Q: What does r2SCAN give for the (101̄0) face of potassium lanthanum hexacyanoferrate(II) (KLaFe(CN)₆) (space group P3̄1c, no. 163) (2 N termination above KLaN₂, from the bulk band edges)?
A: The surface ionization potential is 5.66 eV.

Task: estimate the LDA result for BaCuZn2 (space group Cmcm) (remark: doubtful: it includes the strain energy of another functional's geometry).
Answer: formation energy -0.06 eV per atom

Task: estimate the r²SCAN+U result for barium iron niobate (Ba₂FeNbO₆) (space group P6₃/mmc, no. 194) (absolute temperature 300 K).
Answer: lattice thermal conductivity (kL) 3.0 W/m-K, κL (isotopically pure) 3.0 W/m-K, lattice contribution to the thermal conductivity with 100 nm grains 2.4 W/m-K, phonon thermal diffusivity 1.2 mm²/s, CV 2.48 MJ/(m³ K) and heat-capacity-weighted relative anharmonic linewidth (% of phonon frequency) 2.9

Q: What does r2SCAN give for Ti5ON4 (space group R-3m)?
A: The bulk modulus is 276 GPa.

Q: What does r2SCAN give for the zinc scandium aluminum sulfide ZnScAlS₄ (space group Imma, no. 74) (absolute temperature 300 K)?
A: The 3rd-order/2nd-order force ratio in percent for thermal displacements with classical statistics is 18, the percent 4-phonon contribution to τ⁻¹ of heat-carrying phonons is 5 and the wave-like tunneling share of κL in percent is 4.

Task: estimate the r²SCAN+U+rVV10 result for CsLaMnCl6 (space group P312).
Answer: formation energy -2.24 eV per atom

Q: What does r2SCAN give for the Mg-Rh-Ir compound Mg₅RhIr₂ (space group Pbam, no. 55)?
A: The width of the energy range where the principal components of Re ε differ in sign is 0.00 eV and the average interband dielectric loss factor ε″ over the 800–2500 nm band is 51.

Q: What does r2SCAN give for barium peroxide (BaO₂) (space group P2₁/c, no. 14)?
A: The highest polar LO phonon frequency is 886 cm^-1.

Task: estimate the HSE06 result for a Te-on-S antisite (Te_S) in Ga₂TeS₂ (space group I4₁md, no. 109).
Answer: (0/2-) charge transition level below the CBM 0.25 eV

Q: What does r2SCAN give for the (111) face of Hg₂GeO₄ (space group Fddd, no. 70) (Hg termination above O)?
A: The ESS − EV (filled surface states) is 0.46 eV and the mean of the two principal surface stresses (tension positive) is 0.6 N/m.

Task: estimate the HSE06 result for the (1110) face of ordered Hg₀.₄Cd₀.₄Zn₀.₂Se (space group I4̄m2, no. 119) (Hg₂Cd₂ZnSe₅ termination above Hg₂Cd₂ZnSe₅, from the bulk band edges).
Answer: surface electron affinity χ 5.12 eV

Task: estimate the r²SCAN + SOC result for the aluminum vanadium telluride AlV₂Te₄ (space group Fd3̄m, no. 227).
Answer: orbital moment of Al for a-axis magnetisation 0.003 μ_B, orbital moment of V for a-axis magnetisation -0.028 μ_B and orbital moment of Te for a-axis magnetisation 0.009 μ_B